Task: estimate the r2SCAN meta-GGA result for CaSc22TcSe24S24 (#1).
Answer: ρ_calc 4.04 g/cm³ and decomposition energy (negative if stable) 97 meV atom⁻¹

Task: estimate the r2SCAN+rVV10 result for niobium nickel selenide (NbNi3Se5) (#62).
Answer: ρ_calc 7.00 g/cm³, decomposition energy (negative if stable) 55 meV atom⁻¹, E_coh 4.42 eV atom⁻¹ and N(E_F) 0.47 per eV per atom

Q: What does r2SCAN meta-GGA give for Li2CaMgAl2N4 (#4)?
A: The ρ_calc is 2.93 g/cm³, the decomposition energy (negative if stable) is 38 meV atom⁻¹ and the E_coh is 4.47 eV atom⁻¹.

In the lab, PbO (Pbcm) shows a density of 9640 kg/m³ (yellow, 298 K) and a cohesive energy of 3.4134 eV per atom (yellow, 0 K).
Q: What does r2SCAN+rVV10 give for beta-PbO?
A: The ρ_calc is 9.64 g/cm³, the decomposition energy (negative if stable) is -193 meV atom⁻¹ and the E_coh is 4.24 eV atom⁻¹.

Task: estimate the r2SCAN+rVV10 result for iron tantalum sulfide (FeTa2S5) (#63).
Answer: ρ_calc 6.07 g/cm³

Q: What does r2SCAN+rVV10 give for lanthanum tungsten oxide (LaWO5) (#2)?
A: The ρ_calc is 7.56 g/cm³, the decomposition energy (negative if stable) is 44 meV atom⁻¹ and the E_coh is 6.66 eV atom⁻¹.

Task: estimate the r2SCAN meta-GGA result for Ag6IrF12 (R-3).
Answer: ρ_calc 6.26 g/cm³

Task: estimate the r2SCAN meta-GGA result for barium calcium magnesium silicide (Ba4Ca3MgSi4) (#6).
Answer: ρ_calc 3.51 g/cm³, decomposition energy (negative if stable) 21 meV atom⁻¹ and E_coh 3.40 eV atom⁻¹

Q: What does r2SCAN meta-GGA give for amorphous Fe61Cu7B32 (remark: a learned potential made the glass)?
A: The volumetric mass density is 7.197 g/cm³, the average atomic coordination is 11.815, the average bond distance is 2.396 angstrom and the formation energy per atom is 0.009 eV atom⁻¹.

Task: estimate the r2SCAN meta-GGA result for lithium niobate-type ZnGeO3.
Answer: ρ_calc 6.48 g/cm³, decomposition energy (negative if stable) 81 meV atom⁻¹ and E_coh 4.43 eV atom⁻¹

Task: estimate the r2SCAN meta-GGA result for Mg2Cu3Zn intermetallic (#194).
Answer: ρ_calc 5.86 g/cm³, decomposition energy (negative if stable) -3 meV atom⁻¹, E_coh 2.94 eV atom⁻¹ and N(E_F) 0.34 per eV per atom

Experiment gives Pd4S (P-421c) a density of 10.27 g/cm³ (single crystal, 298 K).
Task: estimate the r2SCAN meta-GGA result for palladium sulfide (Pd4S) (#114).
Answer: ρ_calc 10.19 g/cm³, decomposition energy (negative if stable) -1 meV atom⁻¹, E_coh 4.08 eV atom⁻¹ and N(E_F) 0.49 per eV per atom

Task: estimate the r2SCAN meta-GGA result for KPb intermetallic (#142).
Answer: ρ_calc 5.10 g/cm³, decomposition energy (negative if stable) -138 meV atom⁻¹ and E_coh 2.20 eV atom⁻¹

Q: What does r2SCAN meta-GGA give for copper aluminum oxide (Cu2Al2O5) (#2)?
A: The ρ_calc is 4.90 g/cm³, the decomposition energy (negative if stable) is 31 meV atom⁻¹ and the E_coh is 5.39 eV atom⁻¹.

Q: What does r2SCAN meta-GGA give for Ca2Pd4AuGa3 intermetallic (#115)?
A: The ρ_calc is 8.00 g/cm³.

Task: estimate the r2SCAN+U result for barium yttrium cobalt oxide (BaY2CoO5) (#62).
Answer: ρ_calc 6.06 g/cm³